Computed values

* monoclinic Ca2Ti3O8 in C2/m, #12: r2SCAN meta-GGA unit cell volume (Z = 2) 319.3 Å³, volume per atom 12.28 Å³
* tetragonal TaSi in P4/nmm, #129: r2SCAN meta-GGA unit cell volume (4 atoms) 62.36 Å³, volume per atom 15.59 Å³
* orthorhombic SnClF (tin(II) chloride fluoride) in Pnma, #62: r²SCAN+rVV10 unit cell volume 264.6 Å³, number of atoms in the cell 12
* rhombohedral GeCl3 in R-3, #148: HSE06+D3 unit cell volume (hexagonal axes, 24 atoms) 790.7 Å³, volume per atom 32.94 Å³
* tetragonal Cd2SeTe in P-4m2, #115: CHGNet 0.3.0+D3(BJ) (machine-learned potential) unit cell volume (4 atoms) 126.4 Å³
* tetragonal Sc3AuIn2 in P4/mmm, #123: HSE06 hybrid DFT unit cell volume (Z = 1) 129.2 Å³
* rhombohedral Hf2NbC in R-3m, #166: r2SCAN meta-GGA unit cell volume (hexagonal axes) 202.7 Å³, number of atoms in the cell 12
* fluorite-type lutetium dihydride in Fm-3m, #225: optB88-vdW unit cell volume 124.2 Å³, number of formula units Z 4
* tetragonal Pd3As in I-4, #82: DFT (PBEsol) unit cell volume 478.3 Å³, number of formula units Z 8, volume per atom 14.95 Å³
* hexagonal TlBi2 in P6/mmm, #191: r²SCAN+rVV10 unit cell volume (Z = 1) 93.66 Å³
* monoclinic TlBaPSe4 in P21/m, #11: r²SCAN+rVV10 unit cell volume (Z = 2) 414.4 Å³, volume per atom 29.60 Å³
* cubic PbTiO3 in Pm-3m: DFT (PBE) unit cell volume 62.51 Å³, number of atoms in the cell 5, volume per atom 12.50 Å³
* InB2 in P6/mmm: DFT-LDA unit cell volume 33.45 Å³, number of atoms in the cell 3
* Mn2Li3Au3 in Pmmm: HISS (remark: not the ground state) unit cell volume (Z = 1) 134.4 Å³, volume per atom 16.80 Å³
* epsilon-Au3In: HSE12s unit cell volume (Z = 2) 147.5 Å³, volume per atom 18.44 Å³
* Zn8Se2Te3S3 in Pm: r2SCAN meta-GGA unit cell volume 374.5 Å³, number of atoms in the cell 16
* Pb2Sb2Te4S in P-3m1: HSE06+D3 unit cell volume (9 atoms) 266.8 Å³
* tetragonal AlTlBi2 in I-42d, #122: r2SCAN meta-GGA unit cell volume 582.7 Å³, number of atoms in the cell 16, volume per atom 36.42 Å³
* monoclinic HoNiPb5 in Cm, #8: r2SCAN meta-GGA unit cell volume 3773 Å³, number of formula units Z 20
* AgTlSe2 in R-3m: DFT (PBEsol) unit cell volume (hexagonal axes) 270.5 Å³, number of formula units Z 3
* orthorhombic TaNbAu3 in Cmcm, #63: DFT (PBEsol) unit cell volume 340.1 Å³, number of atoms in the cell 20
* Sr2Cu16Zn in R3m: r2SCAN meta-GGA unit cell volume (hexagonal axes, Z = 3) 809.4 Å³
* Cs2Pd3Se4 in Fddd: DFT (PBEsol) unit cell volume 2033 Å³, number of formula units Z 8, volume per atom 28.23 Å³
* rhombohedral Lu3Ti13C8 in R-3m, #166: r2SCAN meta-GGA unit cell volume (hexagonal axes) 2089 Å³, number of atoms in the cell 144
* orthorhombic Ti4Ta2Ge5 in Ibam, #72: r2SCAN meta-GGA unit cell volume (Z = 4) 715.0 Å³, volume per atom 16.25 Å³
* cubic AlN (aluminum nitride) in Fm-3m, #225: PW91 unit cell volume 67.68 Å³, number of atoms in the cell 8
* tetragonal Hg2MgZnSe4 in I-4, #82: PET-OMat-S (machine-learned potential) unit cell volume 445.6 Å³, number of formula units Z 2
* ZrTiBr4 in Cm: r²SCAN+U+rVV10 unit cell volume 306.2 Å³, number of atoms in the cell 12
* cubic LiPd3In4 in Im-3m, #229: r2SCAN meta-GGA unit cell volume 280.6 Å³, number of atoms in the cell 16, volume per atom 17.54 Å³
* monoclinic La6PtSe5 in C2/m, #12: DFT (PBEsol) unit cell volume 654.9 Å³, number of atoms in the cell 24
* rhombohedral TiBiSc2O6 in R3, #146: DFT (PBEsol) unit cell volume (hexagonal axes) 369.1 Å³, number of formula units Z 3
* tetragonal Ni2CuIn6 in I4/mcm, #140: r2SCAN meta-GGA unit cell volume (36 atoms) 674.3 Å³, volume per atom 18.73 Å³